1. orthorhombic Ga2NiY5 (Fmmm, no. 69): r²SCAN volume of the unit cell (64 atoms) 1586 Å³, volume per atom 24.78 Å³
2. orthorhombic CuPbO2 (Cmmm, no. 65): SevenNet-l3i5 (machine-learned potential) cell volume V 229.5 Å³, number of formula units Z 4
3. tetragonal Zn4NaAs3 (P4/mmm, no. 123): r²SCAN conventional cell volume 165.7 Å³, number of atoms in the cell 8
4. L10 AuAg (P4/mmm): WC cell volume V 33.77 Å³, number of atoms in the cell 2
5. cubic NbInF6 (Fm-3m, no. 225): SevenNet-0 (machine-learned potential) cell volume V 843.1 Å³, number of formula units Z 4
6. cubic InPt4Ba (F-43m, no. 216): optB86b-vdW unit cell volume (Z = 4) 473.4 Å³, volume per atom 19.72 Å³
7. hexagonal RuVSi (P-62m, no. 189): PET-OMat-S (machine-learned potential) cell volume V 123.1 Å³, number of formula units Z 3
8. rhombohedral ordered Cd0.25Zn0.75S0.75Te0.25 (R3m, no. 160): Stillinger-Weber (force field) conventional cell volume (hexagonal axes) 556.7 Å³, number of atoms in the cell 24
9. Na2Au (P6/mmm): r²SCAN volume of the conventional unit cell 63.24 Å³, number of atoms in the cell 3, volume per atom 21.08 Å³
10. tetragonal GaAlP2 (P-4m2, no. 115): LDA conventional cell volume 79.46 Å³, number of formula units Z 1, volume per atom 19.87 Å³
11. monoclinic Ge2SiSb3 (C2/m, no. 12): r2SCAN+D4 unit-cell volume 683.8 Å³, number of formula units Z 4
12. trigonal Ga2InAsSb2 (P3m1, no. 156): LDA unit-cell volume 167.4 Å³, number of formula units Z 1